Computed values

Calculations on cubic Al₃BAs₄ (P4̄3m) with PBEsol yield a volume of 20.4 Å³/atom.